Calculated properties

At the r²SCAN level, HfPd4In3 [I4/mmm] shows a hull distance of 17 meV/atom, an E_coh per atom of 4.40 eV per atom, a DOS at the Fermi level of 0.23 per eV per atom, a band-structure Sommerfeld coefficient γ_band of 4.40 mJ/(mol K²), a crystallographic density D_x of 11.23 g/cm³ and a DFT+SOC formation energy of -0.655 eV per atom.
At the r²SCAN level, Y5Al [C2/m] shows a hull distance of 51 meV/atom, an E_coh per atom of 4.15 eV per atom, a DOS at the Fermi level of 0.96 per eV per atom, a band-structure Sommerfeld coefficient γ_band of 13.62 mJ/(mol K²) and a crystallographic density D_x of 4.30 g/cm³.
At the PBEsol+DMFT level, VRu2Si [Fm-3m] (at 5 GPa) (remark: not the ground state) shows a Sommerfeld constant of 13.960 mJ/(mol K²).
According to r²SCAN, YMgPt2 [P4/mmm] has a hull distance of 62 meV/atom, an E_coh per atom of 5.37 eV per atom, a DOS at the Fermi level of 0.32 per eV per atom, a band-structure Sommerfeld coefficient γ_band of 3.04 mJ/(mol K²), a crystallographic density D_x of 11.3 g/cm³ and a DFT+SOC formation energy of -1.026 eV per atom.
At the r²SCAN level, chalcopyrite silver aluminum diselenide (AgAlSe2) shows a lattice vibrational entropy at 50 K of 28.4 J/(mol K), a lattice vibrational entropy at 100 K of 63.6 J/(mol K), a lattice vibrational entropy at 200 K of 116.0 J/(mol K), a lattice vibrational entropy at 298 K of 151.6 J/(mol K), a lattice vibrational entropy at 600 K of 218.4 J/(mol K) and a lattice vibrational entropy at 1000 K of 268.8 J/(mol K).
At the PBEsol+DMFT level, Fe3Al2Ge(10-10) surface [P6_3/mmc] (slab thickness = 8.4 Å) shows a Sommerfeld constant of 130.74 mJ/(mol K²).
According to PBEsol+DMFT, Zr4NiPd3Bi4 [Fmm2] has a Sommerfeld constant of 23.22 mJ/(mol K²).
According to r²SCAN, Ag10In6Ga [P-31m] has a hull distance of 88 meV/atom, an E_coh per atom of 2.67 eV per atom, a DOS at the Fermi level of 0.27 per eV per atom, a band-structure Sommerfeld coefficient γ_band of 11.1 mJ/(mol K²) and a crystallographic density D_x of 9.06 g/cm³.
At the r²SCAN level, Ag5Au6 [C2/m] shows a hull distance of 62 meV/atom, an E_coh per atom of 3.18 eV per atom, a DOS at the Fermi level of 0.26 per eV per atom, a band-structure Sommerfeld coefficient γ_band of 6.8 mJ/(mol K²), a crystallographic density D_x of 14.4 g/cm³ and a DFT+SOC formation energy of -0.007 eV per atom.
At the r2SCAN, harmonic, at constant volume level, Sc5Zr3N8 [R-3m] (element: N) shows a constant-volume heat capacity at 298 K (r2SCAN, harmonic approximation) of 304 J/(mol K).
At the r²SCAN level, ErNiC2 [Amm2] shows a hull distance of 0.0 meV/atom, a DOS at the Fermi level of 0.24 per eV per atom, a band-structure Sommerfeld coefficient γ_band of 2.32 mJ/(mol K²) and a crystallographic density D_x of 8.86 g/cm³.
According to r2SCAN+rVV10, ordered W0.75Mo0.25SeS [P-6m2] has an isochoric molar heat capacity at 50 K of 12.3 J/(mol K), an isochoric molar heat capacity at 100 K of 33.3 J/(mol K), an isochoric molar heat capacity at 200 K of 57.6 J/(mol K), an isochoric molar heat capacity at 298 K of 66.0 J/(mol K), an isochoric molar heat capacity at 600 K of 72.6 J/(mol K) and an isochoric molar heat capacity at 1000 K of 74.1 J/(mol K).